DFT results

PBE predicts that GeSi2N4 (space group Pm) has a conventional cell volume of 158.1 Å³, a number of formula units Z of 2 and a volume per atom of 11.29 Å³.

SevenNet-0 (machine-learned potential) predicts that CeSeF (space group P4/nmm) has a volume of the conventional unit cell (Z = 2) of 120.7 Å³.

PET-OMAD-S (machine-learned potential) gives In3S (space group Imm2) a conventional cell volume of 201.0 Å³, a number of atoms in the cell of 8 and a volume per atom of 25.13 Å³.

r2SCAN predicts that La2GaN3 (space group C2/c) has a unit cell volume (Z = 8) of 747.7 Å³.